First-principles data

Li7SbO6 (space group R3) was studied in r2SCAN, where its minimum Li–O interatomic distance equals 1.85 Å and its minimum Sb–O interatomic distance equals 1.99 Å. RbMo3Se3 (space group P6_3/m, hexagonal) was studied in r2SCAN, where its minimum Mo–Se interatomic distance equals 2.63 Å and its minimum Rb–Se interatomic distance equals 3.61 Å. Within r2SCAN, CaPt4B (space group P6/mmm, hexagonal) is found to have a minimum Pt–B interatomic distance of 2.17 Å, a shortest Pt–Pt distance of 2.73 Å and a minimum Ca–Pt interatomic distance of 3.11 Å. Within r2SCAN, monoclinic SiP2O7 is found to have a minimum P–O interatomic distance of 1.50 Å and a minimum Si–O interatomic distance of 1.74 Å. Within r2SCAN, LaMg4Rh2 (space group P4_2/mnm, tetragonal) is found to have a minimum Mg–Rh interatomic distance of 2.71 Å and a minimum La–Rh interatomic distance of 2.93 Å. C26H31NO4 (space group P1, triclinic) was studied in r²SCAN+rVV10, where its minimum H–O interatomic distance equals 0.98 Å, its minimum C–H interatomic distance equals 1.08 Å, its shortest C–C distance equals 1.34 Å, its minimum C–O interatomic distance equals 1.36 Å and its minimum C–N interatomic distance equals 1.45 Å. Within r²SCAN+rVV10, C12H10Eu2O16 (space group P-1) is found to have a minimum H–O interatomic distance of 0.97 Å, a minimum H–C interatomic distance of 1.09 Å, a minimum C–O interatomic distance of 1.24 Å, a shortest C–C distance of 1.39 Å and a minimum Eu–O interatomic distance of 2.36 Å. Cs2Cu2SeS (space group Amm2, orthorhombic) was studied in r²SCAN+rVV10, where its minimum Cu–S interatomic distance equals 2.14 Å, its minimum Cu–Se interatomic distance equals 2.27 Å, its minimum Cs–S interatomic distance equals 3.49 Å and its minimum Cs–Se interatomic distance equals 3.58 Å. Within r²SCAN+rVV10, Ba2Sn2Sb2P (space group C2/m, monoclinic) is found to have a minimum Sn–P interatomic distance of 2.60 Å, a minimum Sn–Sb interatomic distance of 2.90 Å and a minimum Ba–P interatomic distance of 3.24 Å. Within r2SCAN, SrHo2CuO5 (space group Pnma) is found to have a minimum Cu–O interatomic distance of 1.95 Å, a minimum Ho–O interatomic distance of 2.25 Å and a minimum Sr–O interatomic distance of 2.45 Å. Within r2SCAN, tau-Ni21Sn2B6 is found to have a minimum Ni–B interatomic distance of 2.07 Å, a shortest Ni–Ni distance of 2.41 Å and a minimum Ni–Sn interatomic distance of 2.46 Å. Within r2SCAN, Tm3SbO7 (space group Cmcm, orthorhombic) is found to have a minimum Sb–O interatomic distance of 1.96 Å and a minimum Tm–O interatomic distance of 2.16 Å. Within r2SCAN, BaRhAl (space group Pnma) is found to have a minimum Rh–Al interatomic distance of 2.45 Å and a minimum Ba–Rh interatomic distance of 3.30 Å. La3Y2Co2 (space group C2/m, monoclinic) was studied in r2SCAN, where its minimum Y–Co interatomic distance equals 2.84 Å and its minimum La–Co interatomic distance equals 2.93 Å. Co3TeO6 (space group C2/c, monoclinic) was studied in r²SCAN+U, where its minimum Te–O interatomic distance equals 1.91 Å and its minimum Co–O interatomic distance equals 1.93 Å. Within r2SCAN, TaPd12Al3 (space group P4/mmm, tetragonal) is found to have a minimum Pd–Al interatomic distance of 2.67 Å, a shortest Pd–Pd distance of 2.74 Å and a minimum Ta–Pd interatomic distance of 2.74 Å. Within r2SCAN, MgRhIrAl (space group F-43m, cubic) is found to have a minimum Mg–Ir interatomic distance of 2.62 Å, a minimum Mg–Rh interatomic distance of 2.62 Å and a minimum Rh–Al interatomic distance of 2.62 Å. Within r2SCAN, KBa2PuO6 (space group P2_1/c, monoclinic) is found to have a minimum Pu–O interatomic distance of 1.99 Å, a minimum K–O interatomic distance of 2.61 Å and a minimum Ba–O interatomic distance of 2.65 Å. Within r²SCAN+rVV10, KMgHgCl5 (space group C2/c, monoclinic) is found to have a minimum Mg–Cl interatomic distance of 2.45 Å, a minimum Hg–Cl interatomic distance of 2.50 Å and a minimum K–Cl interatomic distance of 3.09 Å. ZrPtZn (space group Cmcm) was studied in r2SCAN, where its shortest Zn–Zn distance equals 2.64 Å, its minimum Pt–Zn interatomic distance equals 2.72 Å and its minimum Zr–Pt interatomic distance equals 2.76 Å. Pr5Si3N9 (space group Cmce, orthorhombic) was studied in r2SCAN, where its minimum Si–N interatomic distance equals 1.71 Å and its minimum Pr–N interatomic distance equals 2.39 Å. Na2MoO3(SeO3) (space group P2_13, cubic) was studied in r2SCAN, where its minimum Se–O interatomic distance equals 1.71 Å, its minimum Mo–O interatomic distance equals 1.75 Å and its minimum Na–O interatomic distance equals 2.35 Å. Within r²SCAN+U, NaZnCrCl6 (space group P-31c, trigonal) is found to have a minimum Cr–Cl interatomic distance of 2.36 Å, a minimum Zn–Cl interatomic distance of 2.45 Å and a minimum Na–Cl interatomic distance of 2.82 Å. Ba6Nd2Ti4O17 (space group P6_3/mmc, hexagonal) was studied in r2SCAN, where its minimum Ti–O interatomic distance equals 1.77 Å, its minimum Nd–O interatomic distance equals 2.30 Å and its minimum Ba–O interatomic distance equals 2.48 Å. Within r2SCAN, SrAl2As2 (space group P2/m) is found to have a minimum Al–As interatomic distance of 2.51 Å and a minimum Sr–As interatomic distance of 3.06 Å. Within r²SCAN+rVV10, InHf4Te8 (space group R-3m, rhombohedral) is found to have a minimum Hf–Te interatomic distance of 2.87 Å and a minimum In–Te interatomic distance of 3.16 Å. La2PdAu4Ga3 (space group P-4m2, tetragonal) was studied in r2SCAN, where its minimum Au–Ga interatomic distance equals 2.50 Å, its minimum Pd–Au interatomic distance equals 2.68 Å and its minimum La–Au interatomic distance equals 3.31 Å. Within r2SCAN, BaPbP2O7 (space group Pnma, orthorhombic) is found to have a minimum P–O interatomic distance of 1.52 Å, a minimum Pb–O interatomic distance of 2.43 Å and a minimum Ba–O interatomic distance of 2.68 Å. HgCd3Br8 (space group R-3m, rhombohedral) was studied in r²SCAN+rVV10, where its minimum Cd–Br interatomic distance equals 2.78 Å and its minimum Hg–Br interatomic distance equals 2.82 Å. BaAl2Ge2O8 (space group P21/c) was studied in r2SCAN, where its minimum Al–O interatomic distance equals 1.73 Å, its minimum Ge–O interatomic distance equals 1.73 Å and its minimum Ba–O interatomic distance equals 2.75 Å. Ag2SiO3 (space group P2_12_12_1, orthorhombic) was studied in r2SCAN, where its minimum Si–O interatomic distance equals 1.60 Å and its minimum Ag–O interatomic distance equals 2.15 Å. ABW-type CsAlSiO4 was studied in r2SCAN, where its minimum Si–O interatomic distance equals 1.61 Å, its minimum Al–O interatomic distance equals 1.73 Å and its minimum Cs–O interatomic distance equals 3.11 Å.